Simulation summary

- melt-quenched amorphous Sn₀.₁₅As₀.₂₂Sb₀.₂₇Te₀.₃₆: r2SCAN+rVV10 (remark: a learned potential made the glass) mass density ρm 5.91 g/cc
- orthorhombic Mo₁₇TcS₃₆ (Amm2): HSE06+D3 crystallographic density Dx 5.33 g/cc
- orthorhombic Ir₄Si (Cmmm): r2SCAN crystallographic density Dx 18.12 g/cc, E_coh 6.76 eV/atom, electronic density of states at the Fermi level N(EF) 0.891 per eV per atom
- trigonal Mg₆S₅Se (P3̄m1): r2SCAN crystallographic density Dx 2.949 g/cc, ⟨dNN⟩ 2.619 Å, a-axis lattice constant 3.711 Å, lattice constant c 18.18 Å, ⟨dNN⟩ (Mg site, 6-fold coordination) 2.625 Å
- Sc2TiO5 (Cmcm): r2SCAN crystallographic density Dx 3.62 g/cc, E_coh 7.02 eV/atom
- monoclinic C₇H₈Cl₂O₄ (C2): r2SCAN+rVV10 crystallographic density Dx 1.64 g/cc
- tetragonal YHfGe (P4/nmm): r2SCAN crystallographic density Dx 8.249 g/cc, ⟨dNN⟩ 2.954 Å, a-axis lattice constant 4.175 Å, lattice constant c 7.853 Å, ⟨dNN⟩ (Hf site, 8-fold coordination) 2.935 Å
- triclinic BaNi₃Se₄ (P1̄), without spin polarization: r2SCAN crystallographic density Dx 6.24 g/cc, E_coh 4.02 eV/atom, electronic density of states at the Fermi level N(EF) 0.458 per eV per atom